## 1T-VSe$_{2}$ (space group P$\bar{3}$m1, No. 164), -1.6% biaxial strain in the (0001) plane
PBEsol+DMFT results
electronic specific heat coefficient: 10.065 mJ/(mol K²)

## trigonal PtCoGe (space group P3m1, No. 156)
PBEsol+DMFT results
electronic specific heat coefficient: 7.323 mJ/(mol K²)